SrPt$_4$P$_6$ (C2/c)
functional: r2SCAN
electronic permittivity: 16.3
ionic permittivity: 3.54
refractive index: 4.03
birefringence: 0.165
reflectance below the gap: 0.363
electronic polarisability: 38.1 Å³ per formula unit

BaLuO$_6$Br (P312)
functional: r2SCAN+D4
lowest optical phonon at the zone centre (negative if imaginary): 29.45 cm⁻¹
mean electronic relative permittivity: 3.573
long-wavelength refractive index (mean over directions): 1.890

Hg$_3$Se$_2$Cl$_2$ (I2$_1$3), self-localized electron
functional: r2SCAN+rVV10
remark: no self-trapped carrier was found
trapping energy: 0.00 eV

K$_3$TlFe$_2$Cl$_9$ (Cm)
functional: r2SCAN+U+rVV10
electron mass (along b): 2.7 m_e
electron mass (at 15° from the normal to the bc plane): 3.1 m_e
electron mass (at 15° from c): 5.3 m_e

GdY$_3$(PO$_4$)$_4$ (Cm)
functional: r2SCAN
effective density of valence states at 300 K: 2.1e+20 per cm³
distance to the next valence band of its spin: 0.01 eV
distance to the valence top of the other spin: 0.00 eV

BaO$_2$H$_2$ (001)/AgAuF$_4$ (112) heterointerface
functional: r2SCAN+rVV10 with HSE06 band edges
valence offset (film less substrate): 0.28 eV
conduction offset (film less substrate): 4.46 eV

Mn5B3 (I4/mcm)
functional: r2SCAN
mean phonon frequency (Mn): 262 cm-1
mean phonon frequency (B): 544 cm-1

Cd$_2$UWO$_8$ (Cmmm)
functional: HSE06
calculated band gap: 3.32 eV

CrMnFe$_2$N (P4/mmm)
functional: r2SCAN
states at the Fermi level: 0.95 per eV per atom

RhPd$_3$In$_4$ (P4/mmm)
functional: r2SCAN
net magnetic moment: 0.00 μB per atom

YCr$_2$O$_6$ (P-31m)
functional: r2SCAN+U
net magnetic moment: 0.33 μB per atom

NbRuSb (110)/Ga$_2$AsP (112) [zincblende (110)] heterointerface
functional: r2SCAN+rVV10 with HSE06 band edges
valence offset (film less substrate): -0.17 eV
conduction offset (film less substrate): -0.94 eV